* AgAu3Cu3 (I4mm): r²SCAN+SOC unit cell volume 207.7 Å³, number of atoms in the cell 14, volume per atom 14.84 Å³
* TaWSi4 (Cmmm): PBEsol unit cell volume (Z = 2) 166.3 Å³, volume per atom 13.85 Å³
* AsNdPd (P63/mmc): r2SCAN unit cell volume (Z = 2) 128.8 Å³, volume per atom 21.47 Å³
* Ga4Pt3Y (P4/mmm): HSE06 unit cell volume 145.8 Å³, number of formula units Z 1
* Zr4S5Se2Te (P3m1): rev-vdW-DF2 unit cell volume 286.6 Å³, number of formula units Z 1
* ordered Cs1.5Rb0.5O (P-4m2): r2SCAN unit cell volume (6 atoms) 177.9 Å³
* BrClInTl (R3m): r²SCAN+rVV10 unit cell volume (hexagonal axes) 398.8 Å³, number of formula units Z 3
* Cd7CuGaMg23O32 (Cm): r²SCANh unit cell volume 1615 Å³, number of atoms in the cell 128, volume per atom 12.62 Å³
* CuAlS2 (Pmn21): r2SCAN unit cell volume (8 atoms) 149.0 Å³
* BInPSb (P3m1): MACE-MPA-0 (machine-learned potential) unit cell volume (4 atoms) 89.58 Å³
* In2MgO5Sr (Pbam): r2SCAN unit cell volume (36 atoms) 466.6 Å³
* C5Si3 (Cm): rev-vdW-DF2 unit cell volume (Z = 2) 185.3 Å³, volume per atom 11.58 Å³
* NaCl-type SbY: PW91 unit cell volume (Z = 4) 238.2 Å³
* N6Nb5Zr (Cmmm): PBE unit cell volume 262.7 Å³, number of atoms in the cell 24
* CuAl3 (P4/mmm): PBEsol unit cell volume 58.77 Å³, number of formula units Z 1
* NiO2Pd (R-3m): PBEsol unit cell volume (hexagonal axes, Z = 3) 125.1 Å³